First-principles data

r2SCAN+rVV10 predicts that Ba4PdP (space group P2/m) has a net magnetic moment of the monolayer of 0.36 μB per formula unit, a layer thickness z_max − z_min from atomic coordinates of 3.34 Å, a center-to-center distance between adjacent layers in the bulk of 7.83 Å and a minimum interatomic separation between neighbouring layers of 5.13 Å.